Simulation summary

formula; space group; case; theory; remark; result
triclinic C10H12CdN4O4; P-1, #2; sulfur atom occupying an oxygen lattice site, Wyckoff position 2i (0.13, 0.29, 0.89), chemical potentials set by the decomposition products; r²SCAN+rVV10 with HSE06 band edges; further charges may be stable; defect formation energy of the 0 charge state for E_F at the valence band edge 1.75 eV
inverse spinel zinc orthostannate; Imma, #74; zinc on the tin site, in the growth limit that most favours this defect; r²SCAN with HSE06 band edges; further charges may be stable; "defect formation energy of the +1 charge state for E_F at the valence band edge 3.45 eV; defect formation energy of the 0 charge state for E_F at the valence band edge 3.61 eV; defect formation energy of the -1 charge state for E_F at the valence band edge 3.65 eV; defect formation energy of the -2 charge state for E_F at the valence band edge 5.27 eV"
BaZrN2; P4/nmm; Al on Zr's site, in the growth that favours it most; r²SCAN with HSE06 band edges; -; "defect formation energy of the +2 charge state for E_F at the valence band edge 1.85 eV; defect formation energy of the 0 charge state for E_F at the valence band edge 2.21 eV; defect formation energy of the -1 charge state for E_F at the valence band edge 2.92 eV"
alpha-calcium pentafluoroaluminate; C2/c, #15; hydrogen interstitial, in the growth limit that most favours this defect; r²SCAN with HSE06 band edges; -; "defect formation energy of the +1 charge state for E_F at the valence band edge -3.26 eV; defect formation energy of the 0 charge state for E_F at the valence band edge 3.40 eV; defect formation energy of the -1 charge state for E_F at the valence band edge 9.61 eV"
Dy2O3; Ia-3; interstitial Fe, in the growth that favours it most; r²SCAN with HSE06 band edges; further charges may be stable; "defect formation energy of the +4 charge state for E_F at the valence band edge -5.04 eV; defect formation energy of the +3 charge state for E_F at the valence band edge -4.47 eV; defect formation energy of the +2 charge state for E_F at the valence band edge -2.87 eV; defect formation energy of the +1 charge state for E_F at the valence band edge -0.05 eV; defect formation energy of the 0 charge state for E_F at the valence band edge 4.56 eV; defect formation energy of the -1 charge state for E_F at the valence band edge 9.59 eV"
monoclinic LaAs2P3; P21/m, #11; sulfur atom occupying a phosphorus lattice site, 2e site, x = 0.28, y = 0.25, z = 0.93, in the growth limit that most favours the defect; r²SCAN with HSE06 band edges; -; "defect formation energy of the +1 charge state for E_F at the valence band edge 2.23 eV; defect formation energy of the 0 charge state for E_F at the valence band edge 1.95 eV; defect formation energy of the -1 charge state for E_F at the valence band edge 1.96 eV"
arsenopyrite-type rhodium diphosphide; -; carbon atom occupying a phosphorus lattice site, 4e site, x = 0.17, y = 0.12, z = 0.81, in the growth limit that most favours the defect; r²SCAN with HSE06 band edges; -; "defect formation energy of the 0 charge state for E_F at the valence band edge 3.35 eV; defect formation energy of the -1 charge state for E_F at the valence band edge 3.35 eV"
orthorhombic La2Ta3O8S2; Pnnm, #58; lanthanum vacancy, 4g (0.21, 0.34, 0), in the defect's most favourable growth limit; r²SCAN with HSE06 band edges; -; defect formation energy of the -1 charge state for E_F at the valence band edge 1.15 eV
orthorhombic silver thioarsenate (Ag3AsS4); Pmn21, #31; nickel atom occupying an arsenic lattice site, in the growth limit that most favours this defect; r²SCAN with HSE06 band edges; -; defect formation energy of the -3 charge state for E_F at the valence band edge 6.32 eV
trigonal ordered CdSe0.5S0.5; P3m1, #156; chromium atom occupying a cadmium lattice site, 1b site at fractional coordinates 1/3, 2/3, 0.48, optimal growth conditions for forming this defect; r²SCAN+rVV10 with HSE06 band edges; -; "defect formation energy of the +2 charge state for E_F at the valence band edge 0.13 eV; defect formation energy of the +1 charge state for E_F at the valence band edge 0.21 eV; defect formation energy of the 0 charge state for E_F at the valence band edge 1.13 eV; defect formation energy of the -1 charge state for E_F at the valence band edge 3.19 eV"
monoclinic Hf3O3N2; Cm, #8; cerium atom occupying a hafnium lattice site, under growth conditions most conducive to the defect, on the 2a site at (0.06, 0, 0.69); r²SCAN with HSE06 band edges; -; "defect formation energy of the -3 charge state for E_F at the valence band edge 13.32 eV; defect formation energy of the -4 charge state for E_F at the valence band edge 17.79 eV"
akimotoite (magnesium metasilicate); -; nickel atom occupying a magnesium lattice site, in the growth limit that most favours this defect; r²SCAN with HSE06 band edges; -; "defect formation energy of the +2 charge state for E_F at the valence band edge -2.60 eV; defect formation energy of the +1 charge state for E_F at the valence band edge -1.46 eV; defect formation energy of the -1 charge state for E_F at the valence band edge 6.12 eV; defect formation energy of the -2 charge state for E_F at the valence band edge 14.12 eV"
monoclinic Y2OS2; P21/c, #14; sulfur self-interstitial, in the growth limit that most favours this defect; r²SCAN with HSE06 band edges; further charges may be stable; "defect formation energy of the +2 charge state for E_F at the valence band edge 0.36 eV; defect formation energy of the +1 charge state for E_F at the valence band edge 1.00 eV; defect formation energy of the 0 charge state for E_F at the valence band edge 1.45 eV; defect formation energy of the -1 charge state for E_F at the valence band edge 4.18 eV; defect formation energy of the -2 charge state for E_F at the valence band edge 6.62 eV"
rhombohedral Cs2LiScCl6; R-3m, #166; lithium vacancy, in the growth limit that most favours this defect; r²SCAN+rVV10 with HSE06 band edges; further charges may be stable; "defect formation energy of the +1 charge state for E_F at the valence band edge 1.66 eV; defect formation energy of the 0 charge state for E_F at the valence band edge 1.15 eV; defect formation energy of the -1 charge state for E_F at the valence band edge 2.58 eV"
Ir3Si5; P21/c; N on Si's site, site 4e at 0.45 0.22 0.31, in the growth that favours it most; r²SCAN with HSE06 band edges; -; "defect formation energy of the -1 charge state for E_F at the valence band edge 5.69 eV; defect formation energy of the -2 charge state for E_F at the valence band edge 6.89 eV; defect formation energy of the -3 charge state for E_F at the valence band edge 8.18 eV"
Ti2Pt2SnSi; Pm; C on Si's site, site 1a at 0.25 0 0.24, in the growth that favours it most; r²SCAN with HSE06 band edges; -; defect formation energy of the -4 charge state for E_F at the valence band edge 9.39 eV
tetragonal Ba3Y2O6; I4/mmm, #139; fluorine atom occupying an oxygen lattice site, 8g (0, 0.5, 0.08), in the defect's most favourable growth limit; r²SCAN with HSE06 band edges; further charges may be stable; defect formation energy of the +1 charge state for E_F at the valence band edge -3.05 eV
half-Heusler TbPtSb; -; nitrogen atom occupying an antimony lattice site, in the growth limit that most favours this defect; r²SCAN with HSE06 band edges; -; "defect formation energy of the +1 charge state for E_F at the valence band edge 5.24 eV; defect formation energy of the 0 charge state for E_F at the valence band edge 4.29 eV; defect formation energy of the -1 charge state for E_F at the valence band edge 4.53 eV; defect formation energy of the -3 charge state for E_F at the valence band edge 6.36 eV; defect formation energy of the -4 charge state for E_F at the valence band edge 7.58 eV"
orthorhombic Bi2GeO5; Cmc21, #36; germanium on the bismuth site, in the growth limit that most favours this defect; r²SCAN with HSE06 band edges; -; "defect formation energy of the +3 charge state for E_F at the valence band edge -1.46 eV; defect formation energy of the 0 charge state for E_F at the valence band edge 2.79 eV; defect formation energy of the -1 charge state for E_F at the valence band edge 4.78 eV"
stibnite antimony trisulfide; -; chlorine atom occupying a sulfur lattice site, Wyckoff 4c, x = 0.38, y = 0.25, z = 0.56, in the chemical potential limit that most favors the defect; r²SCAN+rVV10 with HSE06 band edges; -; "defect formation energy of the +1 charge state for E_F at the valence band edge -0.82 eV; defect formation energy of the 0 charge state for E_F at the valence band edge 0.91 eV; defect formation energy of the -1 charge state for E_F at the valence band edge 2.00 eV"
Cu2CdGeTe4; I-42m; Cu on Ge's site, in the growth that favours it most; r²SCAN+rVV10 with HSE06 band edges; further charges may be stable; defect formation energy of the -3 charge state for E_F at the valence band edge 3.12 eV
CdGaSbSe; R3m; interstitial H, in the growth that favours it most; r²SCAN+rVV10 with HSE06 band edges; -; "defect formation energy of the +1 charge state for E_F at the valence band edge 1.25 eV; defect formation energy of the -1 charge state for E_F at the valence band edge 2.77 eV"
monoclinic Pt2SnS6; C2/m, #12; tin on the sulfur site, 4i site at (0.32, 0, 0.42), under the growth conditions most favorable for the defect; r²SCAN+rVV10 with HSE06 band edges; further charges may be stable; "defect formation energy of the +1 charge state for E_F at the valence band edge 1.43 eV; defect formation energy of the 0 charge state for E_F at the valence band edge 2.08 eV; defect formation energy of the -1 charge state for E_F at the valence band edge 3.23 eV"
Ba2Ge; Pnma; Y on Ba's site, site 4c at 0.15 0.25 0.58, in the growth that favours it most; r²SCAN with HSE06 band edges; further charges may be stable; "defect formation energy of the +1 charge state for E_F at the valence band edge -0.15 eV; defect formation energy of the 0 charge state for E_F at the valence band edge 0.15 eV"
triclinic strontium germanate (SrGeO3); P-1, #2; lithium atom occupying a strontium lattice site, 2i site at (0.42, 0.84, 0.99), under the growth conditions most favorable for the defect; r²SCAN with HSE06 band edges; further charges may be stable; "defect formation energy of the 0 charge state for E_F at the valence band edge 2.05 eV; defect formation energy of the -1 charge state for E_F at the valence band edge 3.63 eV"
monoclinic CaIn2F8; C2/m, #12; calcium on the indium site, in the growth limit that most favours this defect; r²SCAN with HSE06 band edges; further charges may be stable; "defect formation energy of the 0 charge state for E_F at the valence band edge 2.03 eV; defect formation energy of the -1 charge state for E_F at the valence band edge 3.98 eV"
orthorhombic LuBiO3; Pnma, #62; hydrogen interstitial, in the growth limit that most favours this defect; r²SCAN with HSE06 band edges; -; "defect formation energy of the +1 charge state for E_F at the valence band edge -1.05 eV; defect formation energy of the -1 charge state for E_F at the valence band edge 4.03 eV"
pyrochlore thulium titanate; -; thulium on the titanium site, in the growth limit that most favours this defect; r²SCAN with HSE06 band edges; -; "defect formation energy of the 0 charge state for E_F at the valence band edge 2.43 eV; defect formation energy of the -1 charge state for E_F at the valence band edge 3.31 eV"
Cu2SnS3; Cc; interstitial H, in the growth that favours it most; r²SCAN with HSE06 band edges; further charges may be stable; "defect formation energy of the +1 charge state for E_F at the valence band edge 1.01 eV; defect formation energy of the -1 charge state for E_F at the valence band edge 2.31 eV"
monoclinic Sb2AsS2; C2/m, #12; phosphorus atom occupying a sulfur lattice site, 4i site at (0.2, 0, 0.74), under the growth conditions most favorable for the defect; r²SCAN+rVV10 with HSE06 band edges; -; "defect formation energy of the +1 charge state for E_F at the valence band edge 1.17 eV; defect formation energy of the 0 charge state for E_F at the valence band edge 0.66 eV; defect formation energy of the -1 charge state for E_F at the valence band edge 0.66 eV"
orthorhombic ordered Cd0.5Zn0.5S; Pmc21, #26; zinc vacancy, in the growth limit that most favours this defect; r²SCAN with HSE06 band edges; further charges may be stable; "defect formation energy of the +4 charge state for E_F at the valence band edge 1.64 eV; defect formation energy of the +3 charge state for E_F at the valence band edge 1.40 eV; defect formation energy of the +2 charge state for E_F at the valence band edge 1.24 eV; defect formation energy of the +1 charge state for E_F at the valence band edge 2.08 eV; defect formation energy of the 0 charge state for E_F at the valence band edge 2.55 eV; defect formation energy of the -1 charge state for E_F at the valence band edge 3.20 eV"
tetragonal thorium oxyselenide (ThOSe); P4/nmm, #129; oxygen vacancy, in the growth limit that most favours this defect; r²SCAN with HSE06 band edges; further charges may be stable; "defect formation energy of the +2 charge state for E_F at the valence band edge -2.13 eV; defect formation energy of the +1 charge state for E_F at the valence band edge -1.34 eV; defect formation energy of the 0 charge state for E_F at the valence band edge 0.14 eV"